{"compound": "(112) RhVO₄ surface", "space_group": "#63", "system": "terminated by 2 O, with O beneath, from the bulk band edges", "method": "r²SCAN", "valence band maximum below the vacuum level [eV]": 6.49}
{"compound": "HfCuGaAl", "space_group": "#47", "method": "r²SCAN", "resistivity ρ at 300 K [micro-ohm cm]": 12.8}
{"compound": "HP-KB₃O₅", "method": "r²SCAN", "F_vib(50 K) [meV per atom]": 118, "F_vib(100 K) [meV per atom]": 117, "F_vib(200 K) [meV per atom]": 111, "F_vib(298 K) [meV per atom]": 100, "F_vib(600 K) [meV per atom]": 41, "F_vib(1000 K) [meV per atom]": -84}
{"compound": "Sc₂Nb₃Si₃", "space_group": "#38", "method": "r²SCAN", "ε2^inter(3 eV)": 14, "ε2^inter(5 eV)": 11}
{"compound": "SrIn2Bi", "space_group": "P4/mmm", "method": "r²SCAN+rVV10", "second-order elastic constant C11 [GPa]": 60.5, "second-order elastic constant C12 [GPa]": 34.3, "second-order elastic constant C13 [GPa]": 26.0, "second-order elastic constant C33 [GPa]": 53.9, "second-order elastic constant C44 [GPa]": 21.2, "second-order elastic constant C66 [GPa]": 19.1}
{"compound": "FrTlTe₂", "space_group": "#140", "method": "r²SCAN+rVV10 shifted to the HSE06 gap", "ordinary refractive index at 589 nm": 3.76, "refractive index at 589 nm for light polarized along c": 4.02}
{"compound": "RbAgTiF₆", "space_group": "#149", "system": "on the lattice of KAgTiF6", "method": "r²SCAN", "softest optical mode frequency at q = 0 (negative if unstable) [1/cm]": -55.07, "average ε∞": 2.294, "mean long-wavelength refractive index": 1.515, "birefringence n∥ − n⊥ relative to the optic axis": -0.100}
{"compound": "P-4m2 Si3Ge(110) [diamond structure (100)] on Fdd2 Ba3P4(010)", "method": "r²SCAN+rVV10 with HSE06 band edges", "valence band offset Ev(Si₃Ge) − Ev(Ba₃P₄) [eV]": 0.46, "conduction band offset Ec(Si₃Ge) − Ec(Ba₃P₄) [eV]": 0.22}